Computed values

crystal  space group  theory  result
Fe3Co3Si4  C2/m  r2SCAN  unit-cell volume (Z = 2) 210.8 Å³; volume per atom 10.54 Å³
hexagonal La2O2S  P-3m1  HSE06  unit-cell volume (Z = 1) 98.40 Å³
BeB2H2  P-3m1  PBE  unit-cell volume (Z = 1) 28.45 Å³
RbHgGaF6  P312  N12  unit-cell volume 164.3 Å³; number of formula units Z 1
YAlN2  C2/m  r2SCAN  unit-cell volume (Z = 6) 287.1 Å³
Au2InBSe4  I-4  r2SCAN  unit-cell volume (Z = 2) 369.6 Å³
HfNb3N4  C2/c  PET-OMat-S (machine-learned potential)  unit-cell volume 355.3 Å³; number of formula units Z 4
Li2Cu5Zn5  P3m1  r2SCAN  unit-cell volume 149.4 Å³; number of atoms in the cell 12